First-principles data

* tetragonal Au1 Mn5 Pd2 (space group #123): DFT (r2SCAN) cell volume V 121.2 Å³, number of formula units Z 1
* TiCrP (space group P-62m): MS-B86bl unit-cell volume 114.1 Å³, number of atoms in the cell 9
* rhombohedral Ag1 La1 Ni1 Zn1 (space group #160): HSE12s cell volume (hexagonal axes, Z = 3) 248.5 Å³
* hexagonal Gd (space group #191): DFT (PBE) unit cell volume 99.03 Å³, number of atoms in the cell 3
* orthorhombic Ba2 C3 (space group #58): DFT (r2SCAN) unit cell volume (Z = 2) 234.1 Å³, volume per atom 23.41 Å³
* orthorhombic C3 Hf1 Ta2 (space group #63): PET-MAD-S 1.6 (machine-learned potential) cell volume V (24 atoms) 275.7 Å³
* monoclinic Ge3 Ni4 Pt1 (space group #6): DFT (PBE) unit cell volume 108.1 Å³, number of formula units Z 1, volume per atom 13.51 Å³
* monoclinic Fe1 Ge1 Pd1 S4 Sn1 (space group #7): r2SCAN+rVV10 unit cell volume (Z = 4) 569.9 Å³, volume per atom 17.81 Å³
* orthorhombic Ca7 N6 Sn1 (space group #72): hybrid DFT (HSE06) conventional cell volume 944.7 Å³, number of formula units Z 4
* Fe4NiAl3 (space group Cmmm): EAM (force field) volume of the conventional unit cell (16 atoms) 207.4 Å³
* tetragonal Bi1 Ga15 Se32 Te8 (space group #82): DFT (r2SCAN) cell volume V (112 atoms) 3060 Å³
* tetragonal Ge1 Si1 Sn2 (space group #122): HISS unit-cell volume 438.1 Å³, number of formula units Z 4
* orthorhombic Al1 Cu1 Ni1 Rh1 (space group #47): DFT (r2SCAN) cell volume V 48.77 Å³, number of atoms in the cell 4
* D024 HfPd3 (space group #194): DFT (r2SCAN) volume of the conventional unit cell 251.7 Å³, number of formula units Z 4
* orthorhombic Mo1 Re1 (space group #35): DFT (PBE) unit cell volume (Z = 6) 184.9 Å³
* TiPdSi (space group P-6m2): DFT (PBEsol) unit cell volume 43.17 Å³, number of formula units Z 1